First-principles data

When the (001) surface of AgCuSiTe3 (P21/m) is calculated with the study of adsorption in HSE06 (starting from r2SCAN+rVV10's structures), the hydrogen adsorption energy calculated with the HSE06 hybrid functional is -0.097 eV, the CO adsorption energy (HSE06) is -0.01 eV and the HSE06 adsorption energy of H relative to that of CO is -0.09 eV.

When a cubic Mg3ZnO4(110) slab (Pm-3m, cubic) is calculated with the study of adsorption in HSE06 (starting from r2SCAN's structures) (remark: at this coverage), the hydrogen adsorption energy calculated with the HSE06 hybrid functional is 0.93 eV.